Computed values

| Compound | Symmetry | Case | lab value | Theory | Remark | Result |
|---|---|---|---|---|---|---|
| Sr3Al2Hf2SiO12 | I41/acd | - | - | r2SCAN+U, at the ground state's structure | - | Ce(III) 5d level depth below EC (est.) 0.77 eV |
| CrHfTiO7 | Pbcm | - | - | r2SCAN+rVV10 | - | atomic volume 13.1 A^3/atom |
| SnSiS3 | P21/c | at 300 K | - | r2SCAN+rVV10 | - | v_median of heat carriers along the axis of largest κ 1.8 km/s; median lifetime of phonons carrying heat along the best-conducting direction 9.3 ps |
| SnSbBS4 | P21 | - | - | r2SCAN+rVV10 | - | second-order elastic constant C44 4.2 GPa; second-order elastic constant C55 12.0 GPa; second-order elastic constant C66 9.6 GPa; second-order elastic constant C15 -4.1 GPa; second-order elastic constant C25 -0.6 GPa; second-order elastic constant C35 3.6 GPa |
| CrTaO4 | P2/c | - | - | r2SCAN+U | - | Pugh ratio (K/G) 2.23; P-wave velocity VP 6.82 km/s; transverse elastic wave velocity vt 3.62 km/s; mean sound velocity vm 4.04 km/s; Debye temperature 546 K; κ_min 1.6 W/m·K |
| TiRh2Ga | I4/mmm | - | - | PBEsol | - | C13 175.2 GPa; C33 312.7 GPa; C44 107.7 GPa; free-carrier plasma energy in the c direction 7.491 eV; direction-averaged ρλ 14.98 10⁻¹⁶ Ω m²; ρλ along the c-axis 5.463 10⁻¹⁶ Ω m² |
| high-temperature clinoenstatite (magnesium metasilicate) | C2/c | - | MgSiO3 (enstatite, Pbca): band gap 8.8 eV (300 K, normal-incidence specular reflectance) | r2SCAN | - | bandgap at 300 K computed with the r²SCAN functional 4.63 eV |
| melt-quenched amorphous 61HfO2-39ZrO2 (mol%) | - | - | - | r2SCAN with HSE06's shift | a learned potential made the glass | computed Eg (Tauc) 5.187 eV; index of refraction (n) for 633 nm light 2.140 |